| formula | space group | functional | density of states at the Fermi level [per eV per atom] |
|---|---|---|---|
| Zr$_4$AuGaN$_2$ | P$\bar{6}$m2 | r2SCAN meta-GGA | 0.40 |
| SrNi | R$\bar{3}$m | r²SCAN+rVV10 | 0.44 |
| Cu$_3$FeS$_4$ | I$\bar{4}$2m | r2SCAN meta-GGA | 0.47 |
| Ti$_6$C$_2$N | P4$_2$/mnm | r2SCAN meta-GGA | 0.57 |
| Sr2Pt3Zn4Sn | P-4m2 | r2SCAN meta-GGA | 0.30 |
| VW | P21/m | r2SCAN meta-GGA | 0.90 |
| Ti$_2$NbGa | Cmcm | r2SCAN meta-GGA | 0.78 |
| PrMnO$_3$ | Pnma | r²SCAN+U | 0.034 |